[DFT-r2SCAN] Sc2Ru5B2Sb [No. 127]: nearest-neighbour bond length d(Ru–B) = 2.20 Å, nearest-neighbour bond length d(Ru–Sb) = 2.67 Å, nearest-neighbour bond length d(Sc–B) = 2.75 Å
[DFT-r2SCAN] BaPbSi3O9 [No. 188]: nearest-neighbour bond length d(Si–O) = 1.61 Å, nearest-neighbour bond length d(Pb–O) = 2.14 Å, nearest-neighbour bond length d(Ba–O) = 2.75 Å